Computed values

r2SCAN, by a search for non-collinear orders run on AsCuFeNaTe (space group P3m1, #156) finished: total magnetic moment allowing for noncollinear order = 0.00 μB per formula unit
r2SCAN+U, by a search for non-collinear orders run on CrK₂O₂₄Os₃Sr₆Ti₄ (space group R3̄m, #166) finished: total magnetic moment allowing for noncollinear order = 2.45 μB per formula unit
r2SCAN, by a search for non-collinear orders run on CMn₄ (space group Pm3̄m, #221) finished: total magnetic moment allowing for noncollinear order = 3.06 μB per formula unit
r2SCAN, by a search for non-collinear orders run on LaMoNaO₆Ta (space group P2₁, #4) finished: total magnetic moment allowing for noncollinear order = 0.00 μB per formula unit
r2SCAN+rVV10, by a search for non-collinear orders run on CrLi₂Nb₂S₆ (space group P3̄m1, #164) finished: total magnetic moment allowing for noncollinear order = 0.00 μB per formula unit
r2SCAN, by a search for non-collinear orders run on Ag₅F₁₄Fe₃ (space group R3̄m, #166) finished: total magnetic moment allowing for noncollinear order = 0.00 μB per formula unit